* PtOsP8F24 [#160], (10-10) slab: r2SCAN+rVV10 specific surface energy 0.1 J m⁻²